We ran r2SCAN+rVV10 with HSE06 band edges on a film of Sc (0001) on spinel-structured MgAl$_{2}$O$_{4}$ (001) and found that its Schottky barrier Φ$_{n}$ is 2.12 eV.
We ran DFT-r2SCAN on the lanthanum yttrium palladium germanide LaYPd$_{4}$Ge$_{2}$ in P$\bar{6}$m2 and found that its R(450 nm) is 34 %, its R(550 nm) is 31 %, its R(633 nm) is 39 % and its R(650 nm) is 42 %.
We ran r2SCAN+rVV10 with HSE06 band edges on a missing Ca atom in calcium gallium antimonide Ca$_{5}$Ga$_{2}$Sb$_{6}$ in Pbam (site 4g at 0.09 0.25 0, in the growth that favours it most) (remark: further charges may be stable) and found that its midgap formation energy is 1.04 eV.
We ran rVV10 on ordered HfS$_{1.25}$Te$_{0.75}$ in Pm and found that its heat of formation is -1.33 eV per atom.
When Y2NS in R3m is calculated with DFT-r2SCAN, the Y 4d projected DOS at the Fermi level (states/eV per Y atom) is 0.44, the N 2p projected DOS at the Fermi level (states/eV per N atom) is 0.044 and the S 3p projected DOS at the Fermi level (states/eV per S atom) is 0.031.
When Rb2WCl2F4 in C2/m is calculated with r2SCAN+U, the W–F nearest-neighbor distance is 1.95 angstrom, the W–Cl nearest-neighbor distance is 2.45 angstrom and the Rb–F nearest-neighbor distance is 2.92 angstrom.
When the beryllium chromium selenide BeCr$_{2}$Se$_{4}$ in Fd$\bar{3}$m is calculated with DFT-r2SCAN, the unsigned quadrupole coupling constant (QCC) of Cr is 0.830 MHz, the highest ν$_{NQR}$(Cr) is 0.434 MHz, the V$_{zz}$ at the Se nucleus is 6.36 ×10²¹ V/m² and the electric field gradient asymmetry η at the selenium nucleus is 0.08.
When ordered Ga$_{0.25}$Al$_{0.25}$In$_{0.5}$N in Pc is calculated with PET-OMAD-S (machine-learned potential), the mixing enthalpy with respect to Pmn21 GaAl$_{3}$N$_{4}$ and Pmn21 GaIn$_{3}$N$_{4}$ is 1.419 meV atom⁻¹.
When IrIn2 in I4/mcm is calculated with DFT-HSE06, the lowest ω$_{opt}$(Γ) (< 0 if imaginary) is 59.71 1/cm.
We ran DFT-r2SCAN on Hf4CN3 in P4/mmm and found that its net magnetization is 0.00 Bohr magnetons per atom.
When As2 Ge2 S5 in P$\bar{3}$m1 is calculated with r2SCAN+rVV10, the lowest ω$_{opt}$(Γ) (< 0 if imaginary) is -104.0 1/cm.
We ran DFT-r2SCAN on the magnesium tantalum nitride MgTa$_{2}$N$_{4}$ in Cmcm and found that its avg. Bader vol. (Mg) is 5.1 Å3, its avg. Bader vol. (Ta) is 9.7 Å3 and its avg. Bader vol. (N) is 13.3 Å3.
When Nd$_{2}$Pt$_{3}$Sn$_{5}$ intermetallic in Cmc2$_{1}$ is calculated with anisotropic Eliashberg theory in r2SCAN, the anisotropic Eliashberg T$_{c}$ (r2SCAN) is 0.2 K.
We ran r2SCAN+rVV10 on the rubidium potassium beryllium iodide RbKBeI$_{4}$ in P2$_{1}$/m and found that its unsigned quadrupole coupling constant (QCC) of K is 1.33 MHz, its highest ν$_{NQR}$(K) is 0.718 MHz, its V$_{zz}$ at the Be nucleus is 0.044 ×10²¹ V/m², its electric field gradient asymmetry η at the beryllium nucleus is 0.64, its unsigned quadrupole coupling constant (QCC) of Be is 0.056 MHz and its highest ν$_{NQR}$(Be) is 0.030 MHz.
When FeAl$_{2}$O$_{4}$ spinel is calculated with vdW-DF-cx (remark: in its own antiferromagnetic order), the net magnetization is 0.00 Bohr magnetons per atom.
When the titanium selenide Ti$_{2}$Se in C2/m is calculated with DFT-r2SCAN, the logarithmic volume derivative of the magnetic moment is 4.92 and the K is 80.9 GPa.